Calculated properties

Formula, Space group, Functional, "r2SCAN square-wire resistivity ρ (w = 8 nm, T = 300 K) [micro-ohm cm]"
KSrAg2Sb2, P-3m1, r²SCAN, 26.1
Hf2CBi, "R-3m, #166", r²SCAN, 28.0